DFT results

Task: estimate the r2SCAN meta-GGA result for Mg on Zr's site next to Ti on Zr's site in monoclinic ZrO2 in P21/c.
Answer: pair binding energy (energy released on pairing) for Mg_Zr^0 + Ti_Zr^0 ⇌ (Mg_Zr–Ti_Zr)^0 0.19 eV, pair binding energy (energy released on pairing) for Mg_Zr^2- + Ti_Zr^0 ⇌ (Mg_Zr–Ti_Zr)^2- 0.21 eV and pair binding energy (energy released on pairing) for Mg_Zr^2- + Ti_Zr^- ⇌ (Mg_Zr–Ti_Zr)^3- -0.30 eV

Task: estimate the HSE06 hybrid DFT result for a La-on-Hf substitution complexed with a La-on-Hf substitution in ferroelectric orthorhombic hafnium dioxide.
Answer: pair binding energy (energy released on pairing) for La_Hf^0 + La_Hf^0 ⇌ (La_Hf–La_Hf)^0 0.43 eV and pair binding energy (energy released on pairing) for La_Hf^- + La_Hf^- ⇌ (La_Hf–La_Hf)^2- -0.11 eV

Q: What does HSE06 hybrid DFT give for a Ga-on-Sn substitution complexed with H at an interstitial site in tetragonal tin(II) oxide?
A: The pair binding energy (energy released on pairing) for Ga_Sn^- + H_i^+ ⇌ (Ga_Sn–H_i)^0 is 1.95 eV.

Q: What does r2SCAN meta-GGA give for F on O's site next to Sn on Ga's site in InGaZnO4 in P2/m (an ordered alloy)?
A: The pair binding energy (energy released on pairing) for F_O^+ + Sn_Ga^+ ⇌ (F_O–Sn_Ga)^2+ is -0.82 eV.

Q: What does HSE06 hybrid DFT give for Be on Si's site next to S on C's site in 4H-SiC in P63mc?
A: The pair binding energy (energy released on pairing) for Fermi level at the valence band maximum is 1.82 eV, the pair binding energy (energy released on pairing) for Fermi level in the middle of the gap is 3.29 eV, the pair binding energy (energy released on pairing) for Fermi level at the conduction band minimum is 2.35 eV and the pair binding energy (energy released on pairing) for neutral pair from neutral constituents is 7.15 eV.

Q: What does HSE06 hybrid DFT give for a N-on-O substitution complexed with a N-on-O substitution in rutile germanium oxide (remark: the host may rearrange around N_O–N_O(+4); N_O(+5) can rearrange into a lower defect; N_O(+5) may not be converged; the host may rearrange around N_O(+5))?
A: The pair binding energy (energy released on pairing) for Fermi level at the valence band maximum is 1.02 eV.

Task: estimate the HSE06 hybrid DFT result for Cd on In's site next to Se on P's site in zinc-blende InP in F-43m.
Answer: pair binding energy (energy released on pairing) for Cd_In^- + Se_P^+ ⇌ (Cd_In–Se_P)^0 0.50 eV

Task: estimate the HSE06 hybrid DFT result for Mg on Cu's site next to Zn on Cu's site in Cu2O in Pn-3m.
Answer: pair binding energy (energy released on pairing) for Fermi level at the valence band maximum -0.26 eV

Task: estimate the HSE06 hybrid DFT result for a N-on-Se substitution complexed with a N-on-Se substitution in zinc-blende ZnSe in F-43m.
Answer: pair binding energy (energy released on pairing) for N_Se^- + N_Se^- + 5 h⁺ ⇌ (N_Se–N_Se)^3+ 3.50 eV and pair binding energy (energy released on pairing) for N_Se^- + N_Se^- ⇌ (N_Se–N_Se)^2- -0.57 eV

Q: What does r2SCAN meta-GGA give for an Al-on-Ga substitution complexed with a P-on-N substitution in wurtzite gallium mononitride?
A: The pair binding energy (energy released on pairing) for Al_Ga^0 + P_N^+ ⇌ (Al_Ga–P_N)^+ is -0.27 eV and the pair binding energy (energy released on pairing) for Al_Ga^0 + P_N^0 ⇌ (Al_Ga–P_N)^0 is -0.27 eV.

Q: What does HSE06 hybrid DFT give for a P-on-Te substitution complexed with a Cd vacancy defect in zinc-blende cadmium(II) telluride in F-43m (remark: P_Te–v_Cd can rearrange into a lower defect)?
A: The pair binding energy (energy released on pairing) for Fermi level at the conduction band minimum is -1.06 eV.

Task: estimate the r2SCAN meta-GGA result for F on S's site next to a vacancy of Mo in 2H-MoS2 in P63/mmc.
Answer: pair binding energy (energy released on pairing) for F_S^+ + Vac_Mo^- ⇌ (F_S–Vac_Mo)^0 1.89 eV, pair binding energy (energy released on pairing) for F_S^0 + Vac_Mo^- ⇌ (F_S–Vac_Mo)^- 2.26 eV and pair binding energy (energy released on pairing) for F_S^0 + Vac_Mo^2- ⇌ (F_S–Vac_Mo)^2- 2.10 eV

Task: estimate the HSE06 hybrid DFT result for O on N's site next to interstitial H in Si2N2O in Cmc21 (remark: the host may rearrange around O_N–H_i(-2)).
Answer: pair binding energy (energy released on pairing) for O_N^- + H_i^- ⇌ (O_N–H_i)^2- 0.35 eV

Task: estimate the HSE06 hybrid DFT result for As on Ga's site next to In on Ga's site in zinc-blende GaAs in F-43m.
Answer: pair binding energy (energy released on pairing) for As_Ga^2+ + In_Ga^0 ⇌ (As_Ga–In_Ga)^2+ 0.02 eV, pair binding energy (energy released on pairing) for As_Ga^+ + In_Ga^0 ⇌ (As_Ga–In_Ga)^+ 0.00 eV and pair binding energy (energy released on pairing) for As_Ga^0 + In_Ga^0 ⇌ (As_Ga–In_Ga)^0 -0.01 eV

Q: What does PBE0 give for an Al-on-Si substitution complexed with an Al-on-Si substitution in zircon (ZrSiO4)?
A: The pair binding energy (energy released on pairing) for Al_Si^0 + Al_Si^0 ⇌ (Al_Si–Al_Si)^0 is 0.88 eV and the pair binding energy (energy released on pairing) for Al_Si^- + Al_Si^- ⇌ (Al_Si–Al_Si)^2- is -0.23 eV.

Task: estimate the r2SCAN meta-GGA result for a Be-on-Ga substitution complexed with a Ge-on-Ga substitution in beta-gallia.
Answer: pair binding energy (energy released on pairing) for Be_Ga^0 + Ge_Ga^+ ⇌ (Be_Ga–Ge_Ga)^+ 0.10 eV and pair binding energy (energy released on pairing) for Be_Ga^- + Ge_Ga^+ ⇌ (Be_Ga–Ge_Ga)^0 0.44 eV

Q: What does PBE0 give for an O vacancy defect complexed with H at an interstitial site in rock-salt magnesium monoxide?
A: The pair binding energy (energy released on pairing) for Vac_O^2+ + H_i^+ ⇌ (Vac_O–H_i)^3+ is -0.75 eV.

Task: estimate the HSE06 hybrid DFT result for Li on Al's site next to interstitial H in wurtzite AlN in P63mc.
Answer: pair binding energy (energy released on pairing) for Li_Al^0 + H_i^+ ⇌ (Li_Al–H_i)^+ 1.43 eV, pair binding energy (energy released on pairing) for Li_Al^- + H_i^+ ⇌ (Li_Al–H_i)^0 2.01 eV, pair binding energy (energy released on pairing) for Li_Al^2- + H_i^+ ⇌ (Li_Al–H_i)^- 2.74 eV and pair binding energy (energy released on pairing) for Li_Al^2- + H_i^- ⇌ (Li_Al–H_i)^3- -0.86 eV

Q: What does r2SCAN meta-GGA give for an Al-on-Y substitution complexed with a Ge-on-Y substitution in cubic yttrium(III) oxide?
A: The pair binding energy (energy released on pairing) for Al_Y^+ + Ge_Y^+ ⇌ (Al_Y–Ge_Y)^2+ is 0.56 eV, the pair binding energy (energy released on pairing) for Al_Y^0 + Ge_Y^+ ⇌ (Al_Y–Ge_Y)^+ is 0.54 eV and the pair binding energy (energy released on pairing) for Al_Y^0 + Ge_Y^- ⇌ (Al_Y–Ge_Y)^- is 0.69 eV.

Task: estimate the r2SCAN meta-GGA result for a Cl-on-O substitution complexed with a Cl-on-O substitution in α-aluminium oxide.
Answer: pair binding energy (energy released on pairing) for Cl_O^+ + Cl_O^+ ⇌ (Cl_O–Cl_O)^2+ 0.05 eV

Q: What does HSE06 hybrid DFT give for a Cl-on-Te substitution complexed with a Cl-on-Te substitution in zinc telluride (ZnTe) in F-43m?
A: The pair binding energy (energy released on pairing) for Cl_Te^+ + Cl_Te^+ ⇌ (Cl_Te–Cl_Te)^2+ is -0.22 eV.

Q: What does r2SCAN meta-GGA give for a N-on-B antisite complexed with a B vacancy defect in h-boron nitride in P63/mmc (remark: N_B–v_B(+2) may not be converged; N_B(+2) may not be converged; v_B can rearrange into a lower defect)?
A: The pair binding energy (energy released on pairing) for N_B^2+ + Vac_B^0 ⇌ (N_B–Vac_B)^2+ is 3.53 eV.

Q: What does HSE06 hybrid DFT give for a Be-on-Al substitution complexed with an Al vacancy defect in cubic aluminium arsenide (remark: the host may rearrange around Be_Al–v_Al(0); Be_Al–v_Al can rearrange into a lower defect; v_Al(+1) can rearrange into a lower defect; v_Al can rearrange into a lower defect)?
A: The pair binding energy (energy released on pairing) for Fermi level at the valence band maximum is 1.08 eV.

Task: estimate the r2SCAN meta-GGA result for a Si-on-Hf antisite complexed with a Ti-on-Hf substitution in hafnon (hafnium(IV) silicate).
Answer: pair binding energy (energy released on pairing) for Si_Hf^+ + Ti_Hf^0 ⇌ (Si_Hf–Ti_Hf)^+ 0.27 eV, pair binding energy (energy released on pairing) for Si_Hf^0 + Ti_Hf^0 ⇌ (Si_Hf–Ti_Hf)^0 0.23 eV, pair binding energy (energy released on pairing) for Si_Hf^0 + Ti_Hf^- ⇌ (Si_Hf–Ti_Hf)^- 0.42 eV, pair binding energy (energy released on pairing) for Si_Hf^- + Ti_Hf^- ⇌ (Si_Hf–Ti_Hf)^2- 0.15 eV and pair binding energy (energy released on pairing) for Si_Hf^2- + Ti_Hf^- ⇌ (Si_Hf–Ti_Hf)^3- -0.24 eV

Task: estimate the r2SCAN meta-GGA result for a F-on-O substitution complexed with a Na-on-Zn substitution in wurtzite zinc monoxide (remark: a level of Na_Zn may be missing).
Answer: pair binding energy (energy released on pairing) for F_O^+ + Na_Zn^- ⇌ (F_O–Na_Zn)^0 0.92 eV

Task: estimate the PBE0 result for an O vacancy defect complexed with an O vacancy defect in rutile tin(IV) oxide in P42/mnm (remark: v_O–v_O(+4) may not be converged).
Answer: pair binding energy (energy released on pairing) for Vac_O^2+ + Vac_O^2+ ⇌ (Vac_O–Vac_O)^4+ -0.91 eV

Task: estimate the HSE06 hybrid DFT result for an Al substitutional complexed with a lattice vacancy in diamond (carbon) (remark: Al_C–v_C(-3) may not be converged).
Answer: pair binding energy (energy released on pairing) for Al_C^- + Vac_C^2- ⇌ (Al_C–Vac_C)^3- 7.30 eV

Task: estimate the HSE06 hybrid DFT result for a W-on-In substitution complexed with an In vacancy defect in bixbyite indium sesquioxide in Ia-3 (remark: the host may rearrange around W_In–v_In(+3)).
Answer: pair binding energy (energy released on pairing) for W_In^3+ + Vac_In^0 ⇌ (W_In–Vac_In)^3+ 1.29 eV

Task: estimate the HSE06 hybrid DFT result for an Al-on-Zn substitution complexed with H at an interstitial site in zinc-blende ZnS.
Answer: pair binding energy (energy released on pairing) for Fermi level at the valence band maximum -0.55 eV, pair binding energy (energy released on pairing) for Fermi level in the middle of the gap 0.09 eV, pair binding energy (energy released on pairing) for Fermi level at the conduction band minimum 1.12 eV and pair binding energy (energy released on pairing) for neutral pair from neutral constituents 2.81 eV

Task: estimate the r2SCAN meta-GGA result for a La-on-Hf substitution complexed with a Ta-on-Hf substitution in ordered Hf0.5Zr0.5O2 in Pc (ordered alloy) (remark: some electrons of La_Hf–Ta_Hf(-5) may be the host's own; La_Hf–Ta_Hf(-5) may not be converged; some electrons of Ta_Hf(-4) may be the host's own).
Answer: pair binding energy (energy released on pairing) for La_Hf^- + Ta_Hf^4- ⇌ (La_Hf–Ta_Hf)^5- 0.02 eV

Task: estimate the HSE06 hybrid DFT result for N on O's site next to Zr on Sc's site in cubic Sc2O3 in Ia-3.
Answer: pair binding energy (energy released on pairing) for N_O^2+ + Zr_Sc^+ ⇌ (N_O–Zr_Sc)^3+ -0.66 eV, pair binding energy (energy released on pairing) for N_O^+ + Zr_Sc^+ ⇌ (N_O–Zr_Sc)^2+ -0.21 eV, pair binding energy (energy released on pairing) for N_O^0 + Zr_Sc^+ ⇌ (N_O–Zr_Sc)^+ 0.09 eV, pair binding energy (energy released on pairing) for N_O^- + Zr_Sc^+ ⇌ (N_O–Zr_Sc)^0 0.63 eV and pair binding energy (energy released on pairing) for N_O^- + Zr_Sc^- ⇌ (N_O–Zr_Sc)^2- 0.11 eV

Q: What does HSE06 hybrid DFT give for a C-on-N substitution complexed with a Ge-on-Si substitution in beta-trisilicon tetranitride?
A: The pair binding energy (energy released on pairing) for C_N^+ + Ge_Si^0 ⇌ (C_N–Ge_Si)^+ is 0.30 eV, the pair binding energy (energy released on pairing) for C_N^0 + Ge_Si^0 ⇌ (C_N–Ge_Si)^0 is 0.22 eV and the pair binding energy (energy released on pairing) for C_N^- + Ge_Si^0 ⇌ (C_N–Ge_Si)^- is 0.23 eV.